First-principles data

PET-OMAD-S (machine-learned potential) run on NiSe (space group Fm-3m) finished: cell volume V = 117.4 Å³, number of formula units Z = 4
r²SCAN run on V3GaC2 (space group P63/mmc) finished: unit-cell volume (Z = 2) = 129.8 Å³